Q: What does PBEsol+DMFT at 600 K with a fixed double counting give for orthorhombic NiPd2 in Immm (double counting: fixed, bands: pbesol, kelvin: 600)?
A: The smaller of the magnetic-ion shares of the valence and conduction band edge states in DMFT, taken as 0 when no gap exists or a wide band sets it is 0.00 % and the electronic heat capacity coefficient by DMFT is 33.9 mJ/(mol K²).